First-principles data

[r²SCAN] orthorhombic MoGe2 (space group Pnma): cell volume (Z = 4) = 188.5 Å³, volume per atom = 15.71 Å³
[r²SCAN+rVV10] CdVBr6 (space group C2): cell volume V (16 atoms) = 464.0 Å³, volume per atom = 29.00 Å³
[PBEsol] monoclinic ZrTi3Pt4In2Sb2 (space group C2): conventional cell volume (24 atoms) = 478.0 Å³
[LDA] YHF2 (space group P4/mmm): cell volume V = 77.00 Å³, number of atoms in the cell = 4, volume per atom = 19.25 Å³
[r²SCAN+rVV10] monoclinic TlAsCl4 (space group P21/c): conventional cell volume (Z = 4) = 687.6 Å³
[r²SCAN+D4] cubic SrCl2: unit-cell volume = 338.4 Å³, number of formula units Z = 4
[r²SCAN] tetragonal Zn2SnGeP4 (space group I-4): conventional cell volume (16 atoms) = 338.8 Å³
[r²SCAN] orthorhombic PrSmTe3 (space group Pnma): unit-cell volume = 655.4 Å³, number of atoms in the cell = 20
[r²SCAN+rVV10] triclinic Ba2Pb6La4V5S22 (space group P-1): volume of the unit cell = 906.0 Å³, number of formula units Z = 1
[r²SCAN+D3(BJ)] cubic C4H12Br4FeP (space group F-43m): volume of the conventional unit cell (88 atoms) = 1330 Å³
[PBEsol] orthorhombic InGa3PAs3 (space group Pmm2): volume of the unit cell = 186.0 Å³, number of formula units Z = 1, volume per atom = 23.25 Å³
[PBEsol] orthorhombic CsSrBr3 (space group Pnma): cell volume V = 791.7 Å³, number of atoms in the cell = 20, volume per atom = 39.59 Å³
[LDA] Ta2Pb (space group I4/mmm): cell volume V (Z = 2) = 115.0 Å³, volume per atom = 19.16 Å³
[r²SCAN+rVV10] tetragonal CsPb2Br4Cl (space group I4/mcm): unit cell volume (Z = 4) = 1040 Å³, volume per atom = 32.49 Å³
[r²SCAN] trigonal YMgNi2Ge2 (space group P-3m1): unit cell volume = 97.74 Å³, number of atoms in the cell = 6, volume per atom = 16.29 Å³
[r²SCAN] Cr2CoB2 (space group P4/mbm): unit cell volume (Z = 2) = 89.50 Å³, volume per atom = 8.950 Å³
[AM05] tetragonal WAl (space group P4/mmm): volume of the conventional unit cell = 30.33 Å³, number of atoms in the cell = 2
[r²SCAN] tetragonal HgInAlTe4 (space group I-4): cell volume V (14 atoms) = 488.8 Å³
[PBE+D3] tetragonal LaCuOSe (space group P4/nmm): volume of the conventional unit cell (Z = 2) = 144.7 Å³
[r²SCAN] orthorhombic Pd8CuSb2 (space group Immm): unit cell volume = 354.2 Å³, number of formula units Z = 2
[PET-OMAD-S (machine-learned potential)] trigonal Sn3STe2 (space group P-3m1): unit cell volume (6 atoms) = 169.8 Å³, volume per atom = 28.30 Å³
[rev-vdW-DF2] trigonal HfZrPtS6 (space group P3m1): unit cell volume (Z = 1) = 188.6 Å³, volume per atom = 20.96 Å³
[BEEF-vdW] D022 VPt3 (space group I4/mmm): conventional cell volume = 121.9 Å³, number of atoms in the cell = 8, volume per atom = 15.24 Å³
[PBEsol] hexagonal close-packed Mo: unit cell volume (2 atoms) = 31.17 Å³, volume per atom = 15.58 Å³